Simulation summary

- NaLiAl₂O₄ (space group C2/m, No. 12): SevenNet-l3i5 (machine-learned potential) unit cell volume 145.8 Å³, number of formula units Z 2, volume per atom 9.112 Å³
- AuRhTe₄ (space group P2/m, No. 10): r2SCAN+rVV10 unit cell volume 158.0 Å³, number of formula units Z 1, volume per atom 26.33 Å³
- tetragonal barium carbide (space group I4/mmm, No. 139): r2SCAN+rVV10 unit cell volume 136.6 Å³, number of formula units Z 2
- LiOsF₆ (space group R-3, No. 148): r2SCAN+rVV10 (remark: doubtful: it relaxed to a cell whose proportions differ from the given one's by over 8%) unit cell volume (hexagonal axes) 282.8 Å³, number of formula units Z 3, volume per atom 11.78 Å³
- hexagonal close-packed lithium metal: RPBE unit cell volume 41.17 Å³, number of atoms in the cell 2
- Fe₄AlGe₃ (space group Im-3m, No. 229): HSE06 hybrid DFT unit cell volume (16 atoms) 178.8 Å³
- YMn₂SnSi (space group I4mm, No. 107): MACE-MPA-0 (machine-learned potential) (remark: not the ground state) unit cell volume (Z = 2) 182.2 Å³
- KV₂Mo₂O₈(AsO₄) (space group P2₁2₁2₁, No. 19): r2SCAN+rVV10 unit cell volume 1071 Å³, number of atoms in the cell 72, volume per atom 14.87 Å³
- La6CoAu2N (space group P21/c): r2SCAN meta-GGA unit cell volume 546.8 Å³, number of formula units Z 2
- FeCoPdNi (space group Pmmm, No. 47): DFT (PBEsol) unit cell volume 47.10 Å³, number of atoms in the cell 4
- Pu₅Ga₃ (space group I4/mcm, No. 140): r2SCAN meta-GGA unit cell volume 763.8 Å³, number of formula units Z 4, volume per atom 23.87 Å³
- lithium niobate-type zinc metagermanate: DFT (PBE) unit cell volume (hexagonal axes, 30 atoms) 302.5 Å³
- SrFeNO₂ (space group P4/mmm, No. 123): DFT (PBE) unit cell volume 57.73 Å³, number of atoms in the cell 5
- ScAg2 (space group I4/mmm): HSE06+D3 unit cell volume 105.8 Å³, number of formula units Z 2
- CsVOBr₂Cl₂ (space group C2, No. 5): DFT (PBEsol) unit cell volume (14 atoms) 410.9 Å³
- SrMgGaGe₂ (space group I-4m2, No. 119): HSE06 hybrid DFT unit cell volume 225.5 Å³, number of formula units Z 2, volume per atom 22.55 Å³
- Mg4Pt2PdAu (space group R-3m): PET-OMat-S (machine-learned potential) unit cell volume (hexagonal axes, Z = 3) 394.6 Å³, volume per atom 16.44 Å³
- Zn₄CuNiSe₈ (space group F-43m, No. 216): r2SCAN meta-GGA unit cell volume 1140 Å³, number of formula units Z 4, volume per atom 20.36 Å³
- PdNi₃Si₈ (space group Cmmm, No. 65): DFT (PBE) unit cell volume 344.0 Å³, number of formula units Z 2
- BaMgAsH (space group P63mc): DFT (PBE) unit cell volume 188.2 Å³, number of atoms in the cell 8, volume per atom 23.53 Å³
- Sc₂GaS (space group Cmcm, No. 63): r2SCAN meta-GGA unit cell volume 299.4 Å³, number of formula units Z 4
- Ca₂Sn₂Se₃S (space group I4/mmm, No. 139): DFT (PBEsol) unit cell volume 405.0 Å³, number of atoms in the cell 16
- InBGaAl2As5 (space group R3m): r2SCAN meta-GGA unit cell volume (hexagonal axes, 30 atoms) 664.1 Å³
- Zr₃O₂ (space group R-3c, No. 167): DFT (PBEsol) unit cell volume (hexagonal axes) 420.0 Å³, number of atoms in the cell 30
- TlIn₂P₃ (space group P3m1, No. 156): DFT (PBEsol) unit cell volume (6 atoms) 155.8 Å³
- Re₃Be₂Si₄ (space group C2, No. 5): r2SCAN meta-GGA unit cell volume (Z = 2) 217.1 Å³
- cesium silver bismuth chloride double perovskite (space group Fm-3m, No. 225): DFT (PBEsol) unit cell volume 1218 Å³, number of atoms in the cell 40
- CuSiP₂ (space group I-42d, No. 122): r2SCAN+SOC unit cell volume 283.6 Å³, number of formula units Z 4
- TiCoSi (space group P4/nmm, No. 129): OFR2 unit cell volume (6 atoms) 77.99 Å³
- full-Heusler MnFe₂Ge: vdW-DF-cx unit cell volume 179.5 Å³, number of atoms in the cell 16
- KCaAs (space group P4/nmm): DFT (PBEsol) unit cell volume 195.0 Å³, number of formula units Z 2
- Si₂GeO₆ (space group C2, No. 5): DFT (PBE) unit cell volume (18 atoms) 238.1 Å³